Simulation summary

Crystal	Symmetry	Method	Result
CoYC	P4/mmm, No. 123	r2SCAN	C-site V$_{zz}$ -2.74 ×10²¹ V/m²; EFG asymmetry parameter η at the C site 0.00
CuRb$_{2}$F$_{6}$	I4/mmm, No. 139	r2SCAN	Rb-site V$_{zz}$ -0.36 ×10²¹ V/m²; EFG asymmetry parameter η at the Rb site 0.02; size of the Rb NMR quadrupolar coupling C$_{Q}$ 1.18 MHz; max. NQR freq. (Rb) 0.588 MHz; Cu-site V$_{zz}$ 14.2 ×10²¹ V/m²; EFG asymmetry parameter η at the Cu site 0.01
CuSr$_{2}$Si	Amm2, No. 38	r2SCAN	Cu-site V$_{zz}$ -7.03 ×10²¹ V/m²; EFG asymmetry parameter η at the Cu site 0.09; size of the Cu NMR quadrupolar coupling C$_{Q}$ 37.4 MHz; max. NQR freq. (Cu) 18.7 MHz; Si-site V$_{zz}$ 2.49 ×10²¹ V/m²; EFG asymmetry parameter η at the Si site 0.27
Sc$_{5}$As$_{2}$Se$_{2}$	Cmce, No. 64	r2SCAN	As-site V$_{zz}$ -1.63 ×10²¹ V/m²; EFG asymmetry parameter η at the As site 0.00; size of the As NMR quadrupolar coupling C$_{Q}$ 12.2 MHz; max. NQR freq. (As) 6.12 MHz; Se-site V$_{zz}$ 2.00 ×10²¹ V/m²; EFG asymmetry parameter η at the Se site 0.48
ordered Rb$_{0.2}$K$_{0.8}$H	C2/m, No. 12	r2SCAN	Rb-site V$_{zz}$ 1.37 ×10²¹ V/m²; EFG asymmetry parameter η at the Rb site 0.45; size of the Rb NMR quadrupolar coupling C$_{Q}$ 4.42 MHz; max. NQR freq. (Rb) 2.29 MHz
Al$_{2}$ZnRh$_{4}$Ni	P4/mmm, No. 123	r2SCAN	Ni-site V$_{zz}$ 1.22 ×10²¹ V/m²; EFG asymmetry parameter η at the Ni site 0.00; size of the Ni NMR quadrupolar coupling C$_{Q}$ 4.77 MHz; max. NQR freq. (Ni) 2.38 MHz; Rh-site V$_{zz}$ 1.20 ×10²¹ V/m²; EFG asymmetry parameter η at the Rh site 0.36
Ba2CuGa2	C2/m	r2SCAN	Cu-site V$_{zz}$ -1.13 ×10²¹ V/m²; EFG asymmetry parameter η at the Cu site 0.37; size of the Cu NMR quadrupolar coupling C$_{Q}$ 6.02 MHz; max. NQR freq. (Cu) 3.08 MHz
PtPdRh	P3m1, No. 156	r2SCAN	Rh-site V$_{zz}$ -0.37 ×10²¹ V/m²; EFG asymmetry parameter η at the Rh site 0.00; Pd-site V$_{zz}$ 2.18 ×10²¹ V/m²; EFG asymmetry parameter η at the Pd site 0.00; size of the Pd NMR quadrupolar coupling C$_{Q}$ 34.8 MHz; max. NQR freq. (Pd) 10.4 MHz
Mg$_{23}$La$_{6}$C	Fm$\bar{3}$m, No. 225	r2SCAN	La-site V$_{zz}$ -3.55 ×10²¹ V/m²; EFG asymmetry parameter η at the La site 0.00; size of the La NMR quadrupolar coupling C$_{Q}$ 17.7 MHz; max. NQR freq. (La) 3.79 MHz; C-site V$_{zz}$ 0.00 ×10²¹ V/m²
Ba3CeVS6	R-3c	r2SCAN+rVV10	Ba-site V$_{zz}$ 5.84 ×10²¹ V/m²; EFG asymmetry parameter η at the Ba site 0.48; size of the Ba NMR quadrupolar coupling C$_{Q}$ 33.3 MHz; max. NQR freq. (Ba) 17.3 MHz; V-site V$_{zz}$ 2.51 ×10²¹ V/m²; EFG asymmetry parameter η at the V site 0.00
MgFeGeO4	Imma	r2SCAN+U	Ge-site V$_{zz}$ 0.30 ×10²¹ V/m²; EFG asymmetry parameter η at the Ge site 0.33; size of the Ge NMR quadrupolar coupling C$_{Q}$ 1.40 MHz; max. NQR freq. (Ge) 0.232 MHz
Mn$_{2}$TlRb$_{2}$F$_{7}$	I4/mmm, No. 139	r2SCAN+U	Mn-site V$_{zz}$ -0.79 ×10²¹ V/m²; EFG asymmetry parameter η at the Mn site 0.00; size of the Mn NMR quadrupolar coupling C$_{Q}$ 6.29 MHz; max. NQR freq. (Mn) 1.89 MHz
CoK$_{5}$O$_{2}$S	P4/mmm, No. 123	r2SCAN+rVV10	Co-site V$_{zz}$ 4.64 ×10²¹ V/m²; EFG asymmetry parameter η at the Co site 0.00; size of the Co NMR quadrupolar coupling C$_{Q}$ 47.1 MHz; max. NQR freq. (Co) 10.1 MHz; O-site V$_{zz}$ 0.93 ×10²¹ V/m²; EFG asymmetry parameter η at the O site 0.00
Al$_{3}$Ru$_{2}$Fe	P4/mmm, No. 123	r2SCAN	Fe-site V$_{zz}$ -1.17 ×10²¹ V/m²; EFG asymmetry parameter η at the Fe site 0.59; Ru-site V$_{zz}$ -1.77 ×10²¹ V/m²; EFG asymmetry parameter η at the Ru site 0.67; size of the Ru NMR quadrupolar coupling C$_{Q}$ 19.7 MHz; max. NQR freq. (Ru) 5.49 MHz
NaLi2AsS4	I-42m	r2SCAN	S-site V$_{zz}$ 22.2 ×10²¹ V/m²; EFG asymmetry parameter η at the S site 0.01; size of the S NMR quadrupolar coupling C$_{Q}$ 37.2 MHz; max. NQR freq. (S) 18.6 MHz
GaAu$_{4}$Ca$_{5}$	P4/mmm, No. 123	r2SCAN	Ga-site V$_{zz}$ -4.34 ×10²¹ V/m²; EFG asymmetry parameter η at the Ga site 0.00; size of the Ga NMR quadrupolar coupling C$_{Q}$ 18.0 MHz; max. NQR freq. (Ga) 8.98 MHz
WNi12Zn3	P4/mmm	r2SCAN	W-site V$_{zz}$ 2.08 ×10²¹ V/m²; EFG asymmetry parameter η at the W site 0.00
ZnFeO$_{2}$F$_{5}$	Imma, No. 74	r2SCAN+U	O-site V$_{zz}$ 15.1 ×10²¹ V/m²; EFG asymmetry parameter η at the O site 0.09; size of the O NMR quadrupolar coupling C$_{Q}$ 9.37 MHz; max. NQR freq. (O) 2.81 MHz
Pt$_{2}$Ca$_{2}$As	Immm, No. 71	r2SCAN	Ca-site V$_{zz}$ 2.27 ×10²¹ V/m²; EFG asymmetry parameter η at the Ca site 0.87; size of the Ca NMR quadrupolar coupling C$_{Q}$ 2.24 MHz; max. NQR freq. (Ca) 0.441 MHz; As-site V$_{zz}$ -12.2 ×10²¹ V/m²; EFG asymmetry parameter η at the As site 0.08
CeInCl4	C2/c	r2SCAN+U	In-site V$_{zz}$ -4.45 ×10²¹ V/m²; EFG asymmetry parameter η at the In site 0.20; size of the In NMR quadrupolar coupling C$_{Q}$ 83.2 MHz; max. NQR freq. (In) 13.8 MHz
Ge2ON2	Cc	r2SCAN	O-site V$_{zz}$ 11.2 ×10²¹ V/m²; EFG asymmetry parameter η at the O site 0.52; size of the O NMR quadrupolar coupling C$_{Q}$ 6.96 MHz; max. NQR freq. (O) 1.99 MHz
Ba2Pd6GeTe	C2/m	r2SCAN	Ba-site V$_{zz}$ 3.81 ×10²¹ V/m²; EFG asymmetry parameter η at the Ba site 0.93; size of the Ba NMR quadrupolar coupling C$_{Q}$ 21.8 MHz; max. NQR freq. (Ba) 12.4 MHz; Ge-site V$_{zz}$ -10.2 ×10²¹ V/m²; EFG asymmetry parameter η at the Ge site 0.73
kesterite CZTSe	-	r2SCAN	Zn-site V$_{zz}$ 0.012 ×10²¹ V/m²; EFG asymmetry parameter η at the Zn site 0.00; size of the Zn NMR quadrupolar coupling C$_{Q}$ 0.035 MHz; max. NQR freq. (Zn) 0.010 MHz; Sn-site V$_{zz}$ -0.52 ×10²¹ V/m²; EFG asymmetry parameter η at the Sn site 0.00
TcPbCl$_{6}$	C2/m, No. 12	r2SCAN+rVV10	Pb-site V$_{zz}$ -18.8 ×10²¹ V/m²; EFG asymmetry parameter η at the Pb site 0.00; Tc-site V$_{zz}$ -2.54 ×10²¹ V/m²; EFG asymmetry parameter η at the Tc site 0.10; size of the Tc NMR quadrupolar coupling C$_{Q}$ 7.92 MHz; max. NQR freq. (Tc) 1.32 MHz
Zn$_{2}$AgLa$_{5}$	Ibam, No. 72	r2SCAN	Zn-site V$_{zz}$ 4.04 ×10²¹ V/m²; EFG asymmetry parameter η at the Zn site 0.45; size of the Zn NMR quadrupolar coupling C$_{Q}$ 11.9 MHz; max. NQR freq. (Zn) 3.45 MHz
Bi$_{2}$NdLi$_{3}$	P$\bar{3}$m1, No. 164	r2SCAN	Bi-site V$_{zz}$ 2.70 ×10²¹ V/m²; EFG asymmetry parameter η at the Bi site 0.00; size of the Bi NMR quadrupolar coupling C$_{Q}$ 27.6 MHz; max. NQR freq. (Bi) 4.59 MHz
La$_{6}$GeSi$_{2}$Br$_{3}$	C2/m, No. 12	r2SCAN+rVV10	Ge-site V$_{zz}$ 2.74 ×10²¹ V/m²; EFG asymmetry parameter η at the Ge site 0.02; size of the Ge NMR quadrupolar coupling C$_{Q}$ 13.0 MHz; max. NQR freq. (Ge) 2.16 MHz; Si-site V$_{zz}$ 0.97 ×10²¹ V/m²; EFG asymmetry parameter η at the Si site 0.01
CrKFr$_{2}$F$_{6}$	Fm$\bar{3}$m, No. 225	r2SCAN+U	Fr-site V$_{zz}$ 0.00 ×10²¹ V/m²; K-site V$_{zz}$ 0.00 ×10²¹ V/m²; Cr-site V$_{zz}$ 0.00 ×10²¹ V/m²; F-site V$_{zz}$ 7.71 ×10²¹ V/m²; EFG asymmetry parameter η at the F site 0.00
Ra2NiTe3O12	R-3m	r2SCAN+U	Ra-site V$_{zz}$ 3.37 ×10²¹ V/m²; EFG asymmetry parameter η at the Ra site 0.00; Ni-site V$_{zz}$ 1.06 ×10²¹ V/m²; EFG asymmetry parameter η at the Ni site 0.01; size of the Ni NMR quadrupolar coupling C$_{Q}$ 4.16 MHz; max. NQR freq. (Ni) 2.08 MHz
ScAg8In2	C2/m	r2SCAN	Sc-site V$_{zz}$ -1.53 ×10²¹ V/m²; EFG asymmetry parameter η at the Sc site 0.39; size of the Sc NMR quadrupolar coupling C$_{Q}$ 8.15 MHz; max. NQR freq. (Sc) 1.72 MHz; In-site V$_{zz}$ 2.34 ×10²¹ V/m²; EFG asymmetry parameter η at the In site 0.94
RbAl(SO4)2	P-3m1	r2SCAN	Rb-site V$_{zz}$ 2.60 ×10²¹ V/m²; EFG asymmetry parameter η at the Rb site 0.00; size of the Rb NMR quadrupolar coupling C$_{Q}$ 8.39 MHz; max. NQR freq. (Rb) 4.20 MHz; Al-site V$_{zz}$ 0.37 ×10²¹ V/m²; EFG asymmetry parameter η at the Al site 0.00
ZrAg$_{2}$Fr$_{2}$Se$_{4}$	C222, No. 21	r2SCAN+rVV10	Se-site V$_{zz}$ 11.1 ×10²¹ V/m²; EFG asymmetry parameter η at the Se site 0.70